First-principles data

Task: estimate the r2SCAN+rVV10 result for Pd$_2$TlPb$_4$Bi [Cc].
Answer: unit-cell volume (32 atoms) 822.4 Å³ and volume per atom 25.70 Å³

Q: What does DFT-PBEsol give for MnPtNi2 [P4/mmm]?
A: The cell volume V is 48.36 Å³ and the number of atoms in the cell is 4.

Task: estimate the DFT-r2SCAN result for Sc2Mo4Co3C3 [C2/c].
Answer: unit cell volume 628.3 Å³ and number of atoms in the cell 48

Task: estimate the MACE-MPA-0 (machine-learned potential) result for lead zirconate [P4mm].
Answer: cell volume 75.97 Å³, number of formula units Z 1 and volume per atom 15.19 Å³